Computed values

| compound | space group | theory | result |
|---|---|---|---|
| Na10Mn2O9 | P-1 | r²SCAN+U | field gradient Vzz (Mn) -6.09 ×10²¹ V/m²; field gradient's asymmetry (Mn) 0.62; quadrupole coupling size (Mn) 48.6 MHz; highest NQR line (Mn) 13.7 MHz |
| BaMg2Ag | R3m | r²SCAN | field gradient Vzz (Ba) -4.47 ×10²¹ V/m²; field gradient's asymmetry (Ba) 0.00; quadrupole coupling size (Ba) 25.5 MHz; highest NQR line (Ba) 12.8 MHz; field gradient Vzz (Ag) 10.6 ×10²¹ V/m²; field gradient's asymmetry (Ag) 0.00 |
| Zr$_4$InAlC$_2$ | P$\bar{6}$m2 | r²SCAN | field gradient Vzz (In) -26.9 ×10²¹ V/m²; field gradient's asymmetry (In) 0.00; quadrupole coupling size (In) 502 MHz; highest NQR line (In) 83.6 MHz; field gradient Vzz (Al) -5.42 ×10²¹ V/m²; field gradient's asymmetry (Al) 0.00 |
| La4RuIn12 | Im-3m | r²SCAN | field gradient Vzz (La) 4.61 ×10²¹ V/m²; field gradient's asymmetry (La) 0.00; quadrupole coupling size (La) 23.0 MHz; highest NQR line (La) 4.92 MHz; field gradient Vzz (Ru) 0.00 ×10²¹ V/m² |